Crystal  Theory  Renormalisation factor Z at the valence-band maximum  Quasiparticle renormalization factor Z at the CBM
CdI2-type cobalt dioxide  GW (G₀W₀@r2SCAN)  0.64  0.61